crystal & method & remark & result \\
\hline
AlP(111)A/RbTmO$_2$(10$\bar{1}$4) junction & r²SCAN+rVV10 & - & interface separation energy 1.25 J/m2; minimum distance across the interface d$_{min}$ 1.84 angstrom; dipole-induced potential shift at the interface 3.48 eV \\
As$_2$Se$_3$(010)/WSe$_2$(0001) junction & r²SCAN+rVV10 & - & interface separation energy 0.29 J/m2; minimum distance across the interface d$_{min}$ 3.33 angstrom; dipole-induced potential shift at the interface 0.04 eV \\
Cmc21 Mg2PN3(100) on C2/c Ta2O5(100) & r²SCAN+rVV10 & - & interface separation energy 2.57 J/m2; minimum distance across the interface d$_{min}$ 2.01 angstrom; dipole-induced potential shift at the interface -2.58 eV \\
ScGe(010)/Ti$_3$InN(110) junction & r²SCAN+rVV10 & - & interface separation energy 3.19 J/m2; minimum distance across the interface d$_{min}$ 2.55 angstrom; ΔΦ (ScGe relative to Ti$_3$InN) -0.501 eV \\
hexagonal BN(0001)/LiNbO$_2$(0001) junction & r²SCAN+rVV10 & - & interface separation energy 0.40 J/m2; minimum distance across the interface d$_{min}$ 2.38 angstrom; dipole-induced potential shift at the interface -0.22 eV \\
HfTe$_5$(010)/Zn$_3$Mo$_2$O$_9$(001) junction & r²SCAN+rVV10 & this method failed a lab check: work of separation & interface separation energy 0.24 J/m2 \\
AgInO$_2$(01$\bar{1}$2)/ScAl$_3$C$_3$(10$\bar{1}$4) junction & r²SCAN+rVV10 & - & interface separation energy 2.96 J/m2; minimum distance across the interface d$_{min}$ 1.79 angstrom; dipole-induced potential shift at the interface -0.80 eV \\
olivine-type BeAl$_2$O$_4$(101) covered by Ir(111) & r²SCAN+rVV10 & this method failed a lab check: a work of adhesion's change between two substrates & work of interfacial separation per unit area 1.25 J/m2; adhesion work (no more than twice the surface energy of the metal) 1.25 J/m2; Young–Dupré contact angle 125 degrees \\